Q: What does DFT-r2SCAN give for MnTa2Se4 (C2/m) (at 600 K) (remark: metallic, and in good metals electrons carry most of the heat; the lattice part leaves out scattering by electrons, so may be too high)?
A: The phonon thermal conductivity in the a direction inside one 100 nm grain is 0.86 W/m·K, the intragranular κ_lat along the b axis (grain size 100 nm) is 1.8 W/m·K and the c-axis lattice thermal conductivity of a single 100 nm grain is 1.4 W/m·K.

Q: What does DFT-PBEsol give for Mg₅Cd₃C₄ (P4̄3m, cubic)?
A: The cell volume per atom is 14 Å³/atom.

Q: What does r2SCAN with spin–orbit coupling give for SnS₂ (tin(IV) sulfide) (P6₃/mmc, hexagonal)?
A: The valence-band spin splitting is 0.00 meV, the linear spin-splitting coefficient for holes is 0.00 eV Å, the spin-orbit-induced spin splitting in the conduction band is 0.00 meV and the conduction band spin splitting parameter αc is 0.00 eV Å.

Q: What does r2SCAN+rVV10 give for the (010) surface of Sr2Bi3 (Pnna) (ending in SrBi over Bi)?
A: The WF is 3.4 eV.

Q: What does DFT-r2SCAN give for Ti₄NbBi₄ (I4/m, tetragonal) (remark: metallic, and in good metals electrons carry most of the heat)?
A: The bulk-to-shear modulus ratio is 2.96, the longitudinal sound velocity vL is 3.16 km s⁻¹, the sound velocity vT (shear mode) is 1.52 km s⁻¹, the average sound velocity is 1.71 km s⁻¹, the Debye temperature θD is 178 K and the minimum phonon thermal conductivity is 0.42 W/m·K.

Task: estimate the DFT-r2SCAN result for Ca₃PdAg₂ (Cmmm, orthorhombic).
Answer: real part ε1 of the complex permittivity for 633 nm light -12 and imaginary permittivity ε″ at 633 nm 7.0

Q: What does DFT-r2SCAN give for CaScO(BO₃) (Pnma, orthorhombic) (at 300 K)?
A: The 50% thermal conductivity accumulation frequency at 100 nm grain size is 117 cm^-1 and the 90% thermal conductivity accumulation frequency at 100 nm grain size is 314 cm^-1.

Q: What does DFT-r2SCAN give for CaSiN₂ (calcium silicon nitride) (Pna2₁, orthorhombic)?
A: The elastic tensor component C44 is 116 GPa, the elastic tensor component C55 is 43.9 GPa and the elastic tensor component C66 is 120 GPa.